DFT results

- MgNiB4 (space group Pbam): r2SCAN energy above hull 61 meV/atom, cohesive energy 5.37 eV/atom, states at Fermi level 0.30 per eV per atom, unenhanced Sommerfeld coefficient 4.32 mJ/(mol K²), density 4.06 g/cm³
- LaTa2O6 (space group C2/m): r2SCAN energy above hull 87 meV/atom, cohesive energy 7.34 eV/atom, states at Fermi level 0.06 per eV per atom, unenhanced Sommerfeld coefficient 1.35 mJ/(mol K²), density 7.74 g/cm³, formation energy with spin-orbit coupling -3.234 eV/atom
- NiRh3Ge (space group Cmcm): r2SCAN energy above hull 43 meV/atom, cohesive energy 5.21 eV/atom, states at Fermi level 0.61 per eV per atom, unenhanced Sommerfeld coefficient 7.25 mJ/(mol K²), density 11.12 g/cm³
- Sr4MnAs4 (space group P42/nmc): r2SCAN+rVV10 energy above hull 79 meV/atom, cohesive energy 3.77 eV/atom, states at Fermi level 0.25 per eV per atom, unenhanced Sommerfeld coefficient 5.31 mJ/(mol K²), density 4.50 g/cm³
- SrPt2ZnGa (space group I-4m2): r2SCAN energy above hull 28 meV/atom, cohesive energy 4.32 eV/atom, states at Fermi level 0.40 per eV per atom, unenhanced Sommerfeld coefficient 4.75 mJ/(mol K²), density 10.23 g/cm³, formation energy with spin-orbit coupling -0.800 eV/atom
- TaZnGa2 (space group P4/mmm): r2SCAN energy above hull 116 meV/atom, cohesive energy 3.87 eV/atom, states at Fermi level 0.42 per eV per atom, unenhanced Sommerfeld coefficient 3.96 mJ/(mol K²), density 10.48 g/cm³, formation energy with spin-orbit coupling -0.089 eV/atom
- Ba3Sn8Bi (space group P3m1): r2SCAN energy above hull 141 meV/atom, cohesive energy 3.27 eV/atom, states at Fermi level 0.70 per eV per atom, unenhanced Sommerfeld coefficient 19.7 mJ/(mol K²), density 6.61 g/cm³, formation energy with spin-orbit coupling -0.401 eV/atom
- Mg3PdAg (space group Cmcm): r2SCAN energy above hull 19 meV/atom, cohesive energy 2.80 eV/atom, states at Fermi level 0.31 per eV per atom, unenhanced Sommerfeld coefficient 3.70 mJ/(mol K²), density 5.34 g/cm³